Simulation summary

Crystal  Symmetry  Case  Method  Remark  Result
Lu16Ti15TeO56  R-3m  -  hybrid DFT (HSE06)  -  calculated band-gap energy (incl. SOC) 2.17 eV
glassy IZO (Zn:In = 54:46)  -  -  r2SCAN with HSE06's shift  a learned potential made the glass  refractive index at 633 nm 2.177
TiV12Al3  Pmmm  -  DFT (r2SCAN)  -  formation energy per atom -0.12 eV per atom
trigonal potassium indium vanadium chloride (KInVCl<sub>6</sub>)  P-31c  -  r2SCAN+U+rVV10  -  total magnetic moment per atom 0.00 μB/atom
monoclinic bismuth scandium sulfide (BiScS<sub>2</sub>)  P2/c  -  r2SCAN+rVV10  -  real part of the dielectric function at 633 nm 11; ε<sub>2</sub> at 633 nm 7.0
orthorhombic strontium silver tin selenide (SrAg<sub>2</sub>SnSe<sub>4</sub>)  I222  hole transport  HSE06+SOC  -  600 K Seebeck coefficient when doped to 1e+18 carriers per cubic centimeter 455 uV/K; 600 K Seebeck coefficient when doped to 1e+19 carriers per cubic centimeter 263 uV/K; 600 K Seebeck coefficient when doped to 1e+20 carriers per cubic centimeter 101 uV/K
tetragonal manganese zirconium tantalum oxide (MnZrTaO<sub>6</sub>)  P4<sub>2</sub>nm  -  r2SCAN+U  has imaginary modes; without LO-TO splitting  ω<sub>max</sub>(Γ) 807 cm^-1
triclinic Ag<sub>5</sub>Au<sub>4</sub>Zn intermetallic  P-1  -  DFT (r2SCAN)  -  calculated E<sub>gap</sub> 0.00 eV
rhombohedral AsAu<sub>3</sub>Bi<sub>2</sub>H<sub>3</sub>La<sub>3</sub>  R3  -  DFT (PBEsol)  -  Debye characteristic temperature from elastic data 238.1 K
monoclinic Sc<sub>3</sub>Co<sub>2</sub>Sn<sub>4</sub> intermetallic  C2/m  -  DFT (r2SCAN)  -  number of electrons in occupied 5p states per Sn atom 3.1; normalized first moment of the occupied Sn 5p projected density of states about E<sub>F</sub> -3.03 eV
orthorhombic Ba<sub>2</sub>Zn<sub>3</sub>Ga intermetallic  Pmm2  -  hybrid DFT (HSE06)  -  average volume per atom 29.3 Å³/atom
tetragonal Ba<sub>2</sub>OTe  P4/nmm  N-on-Te substitution (N<sub>Te</sub>)  r2SCAN+rVV10 with HSE06 band edges  -  ZPL for capture of a valence-band hole (initial charge state -1) 1.87 eV; relaxation energy for hole capture in charge state -1 0.64 eV; mean phonon energy ħω for hole capture at q = -1 24 meV; ΔE<sub>b</sub> (classical, nonradiative hole capture, q = -1) 0.60 eV; PL peak position for radiative hole capture by the -1 charge state 1.23 eV; emission bandwidth at 300 K for hole capture by a center of charge -1 0.44 eV